DFT results

Crystal & Space group & System & Functional & Result \\
\hline
LiBe₂BO₄ & Pmn2₁, orthorhombic & - & GGA-PBE & density 2.89 g/cm³; energy above competing phases 11 meV/atom; cohesive energy 6.03 eV/atom \\
Co(111) & Fm3̄m, cubic & 8.1 Å thick layer & GGA-PBE & mean distance to the nearest neighbour 2.435 Å; distance between the film's outermost nuclei 6.018 Å; shortest distance between two atoms 2.435 Å \\
ZrHfC₂ & P6̄m2, hexagonal & - & GGA-PBEsol & density of states within about 0.2 eV of the Fermi level 0.140 states/eV per atom; shear modulus (Hill average) 150.6 GPa; Young's modulus (Hill average) 374.6 GPa; elastic constant C11 433.7 GPa; elastic constant C12 130.0 GPa; elastic constant C13 178.1 GPa \\
vacancy-ordered double perovskite Rb2MnCl6 & Fm-3m & - & GGA-PBE & density 2.80 g/cm³; energy above competing phases -112 meV/atom; cohesive energy 3.04 eV/atom \\